First-principles data

crystal & space group & functional & result \\
\hline
Ta2NbB6 & R-3m & PBE & volume of the unit cell (hexagonal axes, Z = 3) 249.1 Å³ \\
Mg$_{2}$MoO$_{5}$ & Cmcm & PET-OMat-S (machine-learned potential) & volume of the unit cell (Z = 4) 393.4 Å³; volume per atom 12.29 Å³ \\
BiCdO$_{2}$Cl & P4mm & r2SCAN+D4 & volume of the unit cell 100.5 Å³; number of formula units Z 1 \\
BaSc$_{21}$B$_{24}$Sb$_{6}$N$_{6}$ & P-62m & PBEsol & volume of the unit cell 766.2 Å³; number of atoms in the cell 58 \\
ZrNbAs & P4/nmm & PBEsol & volume of the unit cell (6 atoms) 107.4 Å³ \\
PdSi$_{3}$ & P31m & r²SCAN & volume of the unit cell (Z = 18) 1265 Å³; volume per atom 17.57 Å³ \\
Ni$_{2}$Po$_{2}$Br & R-3m & r²SCAN & volume of the unit cell (hexagonal axes) 342.6 Å³; number of formula units Z 3; volume per atom 22.84 Å³ \\
GaIn$_{4}$As$_{5}$ & Cm & LDA & volume of the unit cell 529.6 Å³; number of formula units Z 2; volume per atom 26.48 Å³ \\
TaCu$_{2}$Ga$_{3}$ & P4/mmm & PET-OMat-S (machine-learned potential) & volume of the unit cell 89.19 Å³; number of atoms in the cell 6 \\
Mo$_{3}$Co & Cmmm & r2SCAN+rVV10 & volume of the unit cell (Z = 2) 113.0 Å³ \\
KAg$_{2}$PaTe$_{4}$ & C2/m & r²SCAN & volume of the unit cell (16 atoms) 534.6 Å³ \\
Cu$_{2}$MnIn & Fm-3m & MS2 & volume of the unit cell (Z = 4) 230.2 Å³; volume per atom 14.39 Å³ \\